At the r2SCAN+U+rVV10 level, molysite (ferric chloride) shows a distance to the next valence band of its spin of 0.00 eV.
At the r2SCAN+U+rVV10 level, monoclinic MnPbNaBr5 [C2/c, no. 15] shows a distance to the next valence band of its spin of 0.19 eV.
At the r2SCAN+rVV10 level, monoclinic PaLa2Cs2S6 [C2/m, no. 12] shows a distance to the next valence band of its spin of 2.25 eV and a distance to the valence top of the other spin of 2.30 eV.
At the r2SCAN level, monoclinic Cu2F5 [C2/c, no. 15] shows a distance to the next valence band of its spin of 0.91 eV.
At the r2SCAN+U+rVV10 level, trigonal CrZnCsCl6 [P312, no. 149] shows a distance to the next valence band of its spin of 0.02 eV.
According to r2SCAN, hexagonal Ru2Ba5O9Cl2 [P63/mmc, no. 194] has a distance to the next valence band of its spin of 0.00 eV.
At the r2SCAN+U level, orthorhombic MnO2 (manganese dioxide) [Pbcn, no. 60] shows a distance to the next valence band of its spin of 0.47 eV.
At the r2SCAN+U level, NiV2O6 [P42/mnm] shows a distance to the next valence band of its spin of 0.00 eV.